| formula | symmetry | functional | result |
|---|---|---|---|
| cubic Co2AlSi | Fm-3m | r²SCAN, at 300 K with vibrations | equilibrium volume at 300 K (r2SCAN + phonons) 10.92 Å^3/atom |
| hexagonal ordered InGa0.5Al0.5O3 | P-6m2 | PBEsol | crystallographic density Dx 6.229 g/cm3; mean distance to the closest neighbouring atom 1.964 angstrom; a 3.293 angstrom; unit cell dimension c 11.98 angstrom; ⟨d⟩ from the In site to its 6 NNs 2.183 angstrom |